compound, symmetry, theory, remark, total magnetization [μB per formula unit]
Y3Ni3Zn, Cmcm, r2SCAN, -, 0.00
MgMnN2, R-3m, r2SCAN, -, 0.00
RbNa2LiSc4O8, R-3m, HSE06, -, 0.00
Ti2FeAl3, R-3m, r2SCAN, -, 1.54
V2Au3P3, Pmmn, r2SCAN+rVV10, the magnetic order is undecided, 0.92
VPtS2Se2, P2/m, PBE+D3(BJ), another spin order may be lower, 1.19
BiCuP2S6, R-3, r2SCAN+rVV10, -, 0.00
PtS-type PtO, -, r2SCAN, -, 0.00
KCuFe2O4, P2_1, r2SCAN, -, 0.00
Ni2Te, C2/m, r2SCAN, the magnetic order is undecided, 0.34
La3MgON3, R3m, r2SCAN, -, 0.00
MgIn4Te4, R-3m, PBEsol, -, 0.00
Sr2CuN2O8, C2/m, rSCAN, another spin order may be lower, 1.00
KMnO2, Cmcm, r2SCAN+U, -, 0.00
Rb2MoBr5I, I4mm, LDA, other calculations of this phase find no net moment, 2.00
Zr2Fe2Rh2GaAl, P-4m2, r2SCAN, -, 0.00